First-principles data

Within PET-MAD-S 1.6 (machine-learned potential), CsKLiSb in P21/m, no. 11 is found to have a unit cell volume (Z = 2) of 310.5 Å³.

MnCd in Pm-3m, no. 221 was studied in RPBE (remark: not the ground state), where its conventional cell volume (Z = 1) equals 38.05 Å³.

Within DFT-PBEsol, AgAuSn8 in C222, no. 21 is found to have a unit-cell volume of 497.5 Å³ and a number of atoms in the cell of 20.

Within r2SCAN+D3(BJ), NbWS4 in Cm, no. 8 is found to have a unit-cell volume (12 atoms) of 221.9 Å³ and a volume per atom of 18.49 Å³.

CaAcCr2O8 in I-4m2, no. 119 was studied in r2SCAN+U, where its unit cell volume equals 360.7 Å³, its number of formula units Z equals 2 and its volume per atom equals 15.03 Å³.

AcZn3P3 in Pnma, no. 62 was studied in r2SCAN+rVV10, where its conventional cell volume (Z = 4) equals 563.6 Å³.

C1b NiMnSb was studied in DFT (LDA), where its volume of the unit cell equals 191.6 Å³, its number of formula units Z equals 4 and its volume per atom equals 15.97 Å³.

Within DFT-HSE06, Pd2Au8InSn in P-1, no. 2 is found to have a unit cell volume of 212.4 Å³ and a number of formula units Z of 1.

Within DFT-PBEsol, HfRhCuZn in I-4m2, no. 119 is found to have a volume of the unit cell (Z = 2) of 117.4 Å³.

Within Hartree-Fock, Sn3PtS7Te in R3m, no. 160 is found to have a unit-cell volume (hexagonal axes) of 900.5 Å³, a number of atoms in the cell of 36 and a volume per atom of 25.01 Å³.

SrCa2Bi2 in P-3m1, no. 164 was studied in DFT-PBE, where its unit-cell volume equals 193.4 Å³ and its number of atoms in the cell equals 5.

Within DFT-r2SCAN, MgTe3 in P-421m, no. 113 is found to have a unit cell volume of 288.7 Å³ and a number of formula units Z of 2.

Within revPBE+D3, double perovskite barium zinc tungstate is found to have a cell volume V (40 atoms) of 541.6 Å³.

LaYFe4B4 in P4/mmm, no. 123 was studied in DFT-PBE, where its cell volume V (10 atoms) equals 130.1 Å³.

Within r2SCAN+U, CuMg6MnO8 in P4/mmm, no. 123 is found to have a conventional cell volume (16 atoms) of 152.0 Å³ and a volume per atom of 9.500 Å³.

Within DFT-PBE, VSi3C4 in P3m1, no. 156 is found to have a cell volume (8 atoms) of 86.90 Å³.

Ta6SnAu in Pm-3, no. 200 was studied in DFT-HSE06, where its unit cell volume equals 144.8 Å³ and its number of atoms in the cell equals 8.

NiTcO3 in R-3, no. 148 was studied in DFT-HSE06, where its cell volume V (hexagonal axes, 30 atoms) equals 312.6 Å³ and its volume per atom equals 10.42 Å³.

Within LAK, B20 PtAl in P213 is found to have a volume of the unit cell of 117.9 Å³ and a number of atoms in the cell of 8.

Within r2SCAN+rVV10, C8H8Cl2CuN4O8 in C2/c is found to have a volume of the conventional unit cell (124 atoms) of 1277 Å³ and a volume per atom of 10.30 Å³.

InGaSn2 in I-42d, no. 122 was studied in r2SCAN+rVV10, where its unit-cell volume (16 atoms) equals 403.8 Å³.

Within r2SCAN+rVV10, Ba2BiMgO6 in Fm-3m is found to have a unit-cell volume (40 atoms) of 574.0 Å³ and a volume per atom of 14.35 Å³.

Within AM05, YLuH4S4Cl2 in Pm, no. 6 is found to have a unit cell volume of 214.8 Å³ and a number of atoms in the cell of 12.

Within r2SCAN+rVV10, K2TiO3 in Pnma is found to have a unit-cell volume (24 atoms) of 429.1 Å³ and a volume per atom of 17.88 Å³.